According to LDA, NaBaAs (P4/nmm) has a conventional cell volume (6 atoms) of 170.7 Å³.